Simulation summary

Formula & Space group & Functional & Crystal density [g/cc] & E$_{hull}$ (compound itself excluded from the hull) [meV per atom] & Cohesive energy (E$_{coh}$) [eV/atom] \\
\hline
triclinic GeH$_{3}$AsO$_{6}$ & P1 & r2SCAN+rVV10 & 4.25 & 26 & 4.18 \\
tetragonal Rb$_{6}$Po$_{2}$S & I4/mmm & r2SCAN+rVV10 & 3.68 & 30 & 2.53 \\